AlMnF<sub>5</sub> (110) surface (Cmcm), 2 F termination above Al by r²SCAN+U => calculated surface band gap 4.53 eV
Ge4Se3S (Pmn21), (110) surface, ending in GeS over GeSe by r2SCAN meta-GGA => calculated surface band gap 0.97 eV